First-principles data

Within DFT (r2SCAN), tetragonal AsMnNdO (space group P4/nmm, no. 129) (remark: 4f levels left out) is found to have a ΔE_hull of 0.0 meV per atom, a density of 6.50 g/cm³ and a total magnetic moment without the 4f contribution of 0.00 μB per formula unit.
monoclinic ClPbS2Sb (space group P2_1/m, no. 11) was studied in r2SCAN+rVV10, where its ΔE_hull equals 67 meV per atom, its energy of cohesion equals 3.35 eV per atom, its density equals 5.27 g/cm³ and its ΔHf (incl. SOC) equals -0.616 eV per atom.
monoclinic K3Pb2US6 (potassium lead uranium sulfide) (space group C2/m, no. 12) was studied in r2SCAN+rVV10, where its ΔE_hull equals 0.0 meV per atom, its energy of cohesion equals 4.14 eV per atom, its density equals 4.88 g/cm³ and its ΔHf (incl. SOC) equals -1.322 eV per atom.
Within r2SCAN+U, monoclinic U2AmO6 (uranium americium oxide) (space group P2, no. 3) (remark: Two compounds that might be among its lowest competing phases, U5Am5O19 (structure by analogy, space group P1, with 29 atoms in its primitive cell) and U9AmO20 (structure by analogy, space group P-1, with 30 atoms in its primitive cell), went uncalculated, so the energy above the hull may be too low) is found to have a ΔE_hull of 21 meV per atom.
Within r2SCAN+U+rVV10, triclinic MnSeO4·5H2O (space group P-1, no. 2) is found to have a ΔE_hull of 14 meV per atom and a density of 2.49 g/cm³.
Within DFT (r2SCAN), Sr3Al2P4 (space group C2/c) is found to have a ΔE_hull of 0.0 meV per atom, an energy of cohesion of 4.09 eV per atom and a density of 3.26 g/cm³.
Within r2SCAN+rVV10, K2PbCl2F2 (space group I4/mmm) is found to have a ΔE_hull of 91 meV per atom, an energy of cohesion of 3.66 eV per atom, a density of 3.62 g/cm³ and a ΔHf (incl. SOC) of -2.278 eV per atom.
Within DFT (r2SCAN), tetragonal AgBiOS (space group P4/nmm, no. 129) is found to have a ΔE_hull of 11 meV per atom, an energy of cohesion of 3.44 eV per atom, a density of 8.48 g/cm³ and a ΔHf (incl. SOC) of -0.594 eV per atom.
Within r2SCAN+rVV10, triclinic HgIn2SSe3 (space group P1, no. 1) is found to have a ΔE_hull of 16 meV per atom, an energy of cohesion of 3.04 eV per atom, a density of 5.97 g/cm³ and a ΔHf (incl. SOC) of -0.583 eV per atom.
As measured, MnV2O4 (cubic spinel, Fd-3m) has a density of 4.76 g/cm³ (pycnometry). Within r2SCAN+U, MnV2O4 (space group I41/a) is found to have a ΔE_hull of 0.0 meV per atom and a density of 4.72 g/cm³.
Y6MnSn2S14 (space group P3) was studied in DFT (r2SCAN), where its ΔE_hull equals 29 meV per atom, its energy of cohesion equals 5.06 eV per atom, its density equals 4.17 g/cm³ and its ΔHf (incl. SOC) equals -1.766 eV per atom.
monoclinic K2SrCeSe4 (potassium strontium cerium selenide) (space group P2/m, no. 10) was studied in r2SCAN+rVV10, where its ΔE_hull equals 13 meV per atom, its energy of cohesion equals 4.26 eV per atom and its density equals 4.16 g/cm³.
Within DFT (r2SCAN), monoclinic AgMnO8P2 (space group C2/m, no. 12) is found to have a ΔE_hull of 18 meV per atom, an energy of cohesion of 4.85 eV per atom and a density of 4.24 g/cm³.
trigonal CsRbZrCl6 (cesium rubidium zirconium chloride) (space group P-31c, no. 163) was studied in r2SCAN+rVV10, where its ΔE_hull equals 90 meV per atom, its energy of cohesion equals 4.00 eV per atom and its density equals 2.71 g/cm³.
tetragonal intermetallic Ba4Sr5Ca4 (space group I4/m, no. 87) was studied in DFT (r2SCAN), where its ΔE_hull equals 43 meV per atom, its energy of cohesion equals 1.93 eV per atom and its density equals 2.66 g/cm³.
Within r2SCAN+U, orthorhombic BNiO4Sc (space group Pmc2_1, no. 26) is found to have a ΔE_hull of 22 meV per atom and a density of 4.17 g/cm³.
In the lab, AgGaTe2 (I-42d) shows a cohesive energy of 2.81 eV per atom (heat of atomization), a density of 6.05 g/cm³ (chalcopyrite, X-ray) and a formation enthalpy of -0.3633 eV/atom. Within r2SCAN+rVV10, AgGaTe2 (space group I-42d) is found to have a ΔE_hull of 0.0 meV per atom, an energy of cohesion of 3.10 eV per atom, a density of 5.96 g/cm³ and a ΔHf (incl. SOC) of -0.294 eV per atom.
NaDySiO4 (space group Pnma) was studied in DFT (r2SCAN) (remark: 4f levels left out), where its ΔE_hull equals 0.0 meV per atom and its density equals 5.03 g/cm³.
Within r2SCAN+U, trigonal FeInF6 (iron indium fluoride) (space group P-31c, no. 163) is found to have a ΔE_hull of 13 meV per atom and a density of 4.51 g/cm³.
Within r2SCAN+U, monoclinic Sr2CrO4 (strontium chromium oxide) (space group P2_1/m, no. 11) is found to have a ΔE_hull of 86 meV per atom and a density of 4.56 g/cm³.
Within r2SCAN+rVV10, Ba3B2S6 (space group C2/c) is found to have a ΔE_hull of 11 meV per atom, an energy of cohesion of 5.11 eV per atom and a density of 3.60 g/cm³.
KCr(C2O4)2·2H2O (space group C2/m) was studied in r2SCAN+U, where its ΔE_hull equals 54 meV per atom and its density equals 2.15 g/cm³.
Within r2SCAN+rVV10, rhombohedral K3Tb3PaS8 (potassium terbium protactinium sulfide) (space group R-3m, no. 166) (remark: 4f levels left out) is found to have a ΔE_hull of 21 meV per atom, a density of 4.34 g/cm³, a total magnetic moment without the 4f contribution of 1 μB per formula unit and a ΔHf (incl. SOC) of -2.116 eV per atom.
PuHfF7 (space group P21) was studied in DFT (r2SCAN), where its ΔE_hull equals 43 meV per atom, its energy of cohesion equals 5.84 eV per atom, its density equals 6.13 g/cm³ and its ΔHf (incl. SOC) equals -4.068 eV per atom.
SmTbS3 (space group Pnma) was studied in DFT (r2SCAN) (remark: 4f levels left out), where its ΔE_hull equals 0.0 meV per atom and its density equals 6.02 g/cm³.
CsK2CdCl5 (space group Immm) was studied in r2SCAN+rVV10, where its ΔE_hull equals 19 meV per atom, its energy of cohesion equals 3.20 eV per atom and its density equals 3.00 g/cm³.
KFeCr2O7(O2) (space group P21/m) was studied in r2SCAN+U, where its ΔE_hull equals 91 meV per atom and its density equals 2.91 g/cm³.
Measurements on BaSiF6 (R-3m) find a density of 4.279 g/cm³ (listed as specific gravity). BaSiF6 (space group R-3m) was studied in DFT (r2SCAN), where its ΔE_hull equals 0.0 meV per atom, its energy of cohesion equals 5.34 eV per atom and its density equals 4.44 g/cm³.
NiScTeO6 (space group P42nm) was studied in r2SCAN+U, where its ΔE_hull equals 93 meV per atom, its density equals 5.46 g/cm³ and its ΔHf (incl. SOC) equals -1.851 eV per atom.
As measured, Ag2S (P21/c) has a cohesive energy of 3.03 eV per atom (heats of formation). As measured, Ag2S (α, monoclinic, P21/c) has a density of 7.234 g/cm³ (pycnometric). Ag2S (space group P21212) was studied in r2SCAN+rVV10, where its ΔE_hull equals 29 meV per atom, its energy of cohesion equals 3.22 eV per atom and its density equals 6.81 g/cm³.
Within DFT (r2SCAN), orthorhombic BrIn5S5 (space group Pmn2_1, no. 31) is found to have a ΔE_hull of 6 meV per atom, an energy of cohesion of 3.30 eV per atom and a density of 4.94 g/cm³.
Within r2SCAN+U, cubic Rb2UPuO6 (rubidium uranium plutonium oxide) (space group Fm-3m, no. 225) is found to have a ΔE_hull of 55 meV per atom and a density of 7.61 g/cm³.